formula & symmetry & theory & result \\
\hline
La6Ir3Sn & P21/m & r2SCAN & resistivity–mean free path product along the worst axis 56.0 ×10⁻¹⁶ Ω m² \\
Li2PtI6 & R-3 & r²SCAN+rVV10 & average Bader charge of Li 0.90 e; average Bader charge of Pt 0.14 e; average Bader charge of I -0.32 e \\